DFT results

| compound | symmetry | system | functional | result |
|---|---|---|---|---|
| LuY₄Co₄Al₃ | No. 6 | (101̄) slab | r2SCAN | surface energy γ 1.20 J/m2 |
| Cd₃BeTe₄ | No. 121 | - | HSE06 | optical permittivity ε_opt 7.09; index of refraction 2.66; optical anisotropy Δn 0.025; below-bandgap Fresnel reflectance 0.206; αel 39.7 Å³ per formula unit |
| KBePO₄ | No. 33 | at 300 K | r2SCAN | frequency at 90% cumulative lattice thermal conductivity for 100 nm grains 559 cm^-1 |
| CsPu₂Cl₁₁ | No. 72 | - | r²SCAN+U | electric field gradient (EFG) Vzz at cesium nuclei -3.05 ×10²¹ V/m²; η of the EFG at Cs 0.36; absolute value of the nuclear quadrupole coupling constant of cesium 0.253 MHz; highest ν_NQR(Cs) 0.054 MHz |
| BiAl3O6 | C2 | - | SevenNet-0 (machine-learned potential) | elastic-constant Debye temperature TD 371.7 K |
| VRu₂Ir | No. 40 | - | r2SCAN | ħω_p 4.52 eV; root-mean-square Fermi velocity 3.36 ×10⁵ m/s; ρ·λ 9.23 ×10⁻¹⁶ Ω m²; lowest free-carrier plasma energy 3.96 eV; maximum plasma frequency 5.37 eV; resistivity–mean free path product along the best axis 6.35 ×10⁻¹⁶ Ω m² |
| NbCoNiAl | F-43m | at 6 GPa | HSE06 | DOS near EF (about ±0.2 eV) 0.396 states/eV per atom; spin polarisation in the vicinity of the Fermi level -3.01 %; max. atomic spin moment ms 1.778 μ_B |
| Er3Rh3Ga8 | Immm | - | r2SCAN | Ga 4p orbital occupancy per atom 2.2; band center ε_4p − EF of occupied Ga states -3.40 eV |
| NaAgPuCl₅ | No. 15 | - | r²SCAN+rVV10 shifted to the HSE06 gap | n∞ 1.71; optical permittivity ε_opt 2.94; index of refraction n for 589 nm light 1.74; long-wavelength Δn 0.042; birefringence at a wavelength of 589 nm 0.047; Abbe value 39 |
| Mg₄Ag₂In₅ | No. 10 | - | r2SCAN | interband part of Im ε(ω) at a photon energy of 3 eV 6.6; interband part of Im ε(ω) at a photon energy of 5 eV 1.6 |
| HfCr₆P₄ | No. 187 | - | r2SCAN | shear modulus μ 107 GPa; modulus of elasticity in tension 254 GPa; negative ratio of transverse to axial strain 0.19; crystallographic density Dx 6.98 g/cm³; bulk modulus under hydrostatic loading 135 GPa; elastic anisotropy (universal index) 0.13 |
| C3H15Cl3MnNO3P | P21 | - | r²SCAN+rVV10 | elastic stiffness constant C44 11.4 GPa; elastic stiffness constant C55 13.0 GPa; elastic stiffness constant C66 8.8 GPa; elastic stiffness constant C15 2.3 GPa; elastic stiffness constant C25 -1.2 GPa; elastic stiffness constant C35 3.1 GPa |
| AgGa₃As₂S₂ | No. 115 | - | r2SCAN | softest optical mode frequency at q = 0 (negative if unstable) 39.61 cm^-1 |
| Pd₂Fe₂Co₃ | No. 160 | - | SevenNet-0 (machine-learned potential) | Hill-averaged shear modulus GH 39.93 GPa; Young's modulus (Voigt–Reuss–Hill average) 110.7 GPa; elastic modulus C11 260.2 GPa; elastic modulus C12 152.4 GPa; elastic modulus C13 92.72 GPa; elastic modulus C33 264.1 GPa |
| YIn₃Cu₄O₈ | No. 166 | - | r2SCAN | orientation-averaged phonon thermal conductivity at 300 K 12.79 W/m-K; κL perpendicular to c at 300 K 11.44 W/m-K; c-axis component of the lattice thermal conductivity tensor at 300 K 15.48 W/m-K; κl,avg (300 K, no isotope scattering) 12.97 W/m-K |
| Ba₅C₂₄F₈ | No. 147 | - | r2SCAN | magnetic moment per atom 0.00 μB/atom |